DFT results

Q: What does r²SCAN give for Co–P glass (76 at.% Co and 24 at.% P) (remark: a learned potential made the glass)?
A: The vibrational entropy at 300 K is 3.28 k_B per atom and the ZPE is 42.0 meV atom⁻¹.

Q: What does PBEsol+DMFT give for a 2D form of Fe$_3$GeTe$_2$ (iron germanium telluride) (P6$_3$/mmc) (1L)?
A: The linear specific heat coefficient γ is 113.52 mJ/(mol K²).

Task: estimate the r²SCAN, harmonic, at constant volume result for calcium ferrite-type CaAl$_2$O$_4$.
Answer: harmonic phonon specific heat C$_{ph}$ at 298 K using the r2SCAN functional 120.4 J/(mol K)
Experiment gives CaAl2O4 (P21/c) a heat capacity of 120.6 J/(mol K) (298 K).

Task: estimate the first-order quasi-harmonic phonons in HSE06 (with r²SCAN's k-mesh correction) result for chalcopyrite silver aluminum diselenide (AgAlSe2).
Answer: HSE06 direction-averaged linear CTE at room temperature 7.6 10⁻⁶/K, mean linear thermal expansion coefficient from 300 to 1000 K calculated with HSE06 8.3 10⁻⁶/K, HSE06 Grüneisen parameter γ at room temperature 0.82, rate of pressure rise with temperature at constant volume (HSE06, 300 K) 1.27 MPa/K, Reuss bulk modulus B$_R$ at room temperature (HSE06) 54.0 GPa and heat capacity at constant pressure at 300 K by HSE06 93.2 J/(mol K)

Task: estimate the r²SCAN result for Mg$_5$Pd$_6$Au (Immm).
Answer: formation energy relative to the convex hull 0.0 meV atom⁻¹, cohesion energy 3.72 eV/atom, electronic density of states at the Fermi level N(E$_F$) 0.20 per eV per atom, Sommerfeld constant without mass enhancement 5.6 mJ/(mol K²), ρ 8.45 g/cm3 and formation enthalpy with spin-orbit coupling -0.670 eV/atom

Q: What does PBEsol+DMFT give for Hf$_3$VCo$_4$ (P4/mmm) (ε$_{biax}$ = -1% in the (001) plane)?
A: The linear specific heat coefficient γ is 38.472 mJ/(mol K²).

Q: What does r²SCAN give for HoAsO (Imm2)?
A: The formation energy relative to the convex hull is 4 meV atom⁻¹, the electronic density of states at the Fermi level N(E$_F$) is 0.13 per eV per atom, the Sommerfeld constant without mass enhancement is 0.93 mJ/(mol K²) and the ρ is 7.85 g/cm3.

Task: estimate the r²SCAN result for ZrNiZn$_2$ (F$\bar{4}$3m).
Answer: formation energy relative to the convex hull 50 meV atom⁻¹, cohesion energy 3.66 eV/atom, electronic density of states at the Fermi level N(E$_F$) 0.37 per eV per atom, Sommerfeld constant without mass enhancement 3.52 mJ/(mol K²) and ρ 7.93 g/cm3

Q: What does r²SCAN give for LaScIn (P4/nmm)?
A: The formation energy relative to the convex hull is 6 meV atom⁻¹, the cohesion energy is 3.94 eV/atom, the electronic density of states at the Fermi level N(E$_F$) is 0.46 per eV per atom, the Sommerfeld constant without mass enhancement is 3.24 mJ/(mol K²) and the ρ is 5.48 g/cm3.

Task: estimate the PBEsol result for CsCl-type CsI (Pm-3m) (at 1 GPa).
Answer: orientation-averaged linear thermal expansion coefficient α$_L$(300 K) 34.56 10⁻⁶/K, Grüneisen parameter at room temperature 1.932, isobaric heat capacity at room temperature 52.52 J/(mol K) and third-law entropy at 298.15 K 116.32 J/(mol K)
Experiment gives CsI (CsCl type, Pm-3m) at ambient pressure a Grüneisen parameter of 2.01 (270 K, thermal expansion). Experiment gives CsI (Pm-3m) at ambient pressure a linear thermal expansion coefficient of 50 10⁻⁶/K (298 to 323 K), a heat capacity of 51.55 J/(mol K) (298 K) and a standard entropy of 123.05 J/(mol K) (298.15 K).

Task: estimate the PBEsol result for CdGaAsS (R3m).
Answer: third-law entropy at 298.15 K 137.12 J/(mol K)

Q: What does r²SCAN give for ZrIrAl (P$\bar{6}$2m)?
A: The formation energy relative to the convex hull is 19 meV atom⁻¹, the cohesion energy is 6.47 eV/atom, the electronic density of states at the Fermi level N(E$_F$) is 0.57 per eV per atom, the Sommerfeld constant without mass enhancement is 4.05 mJ/(mol K²), the ρ is 9.91 g/cm3 and the formation enthalpy with spin-orbit coupling is -1.003 eV/atom.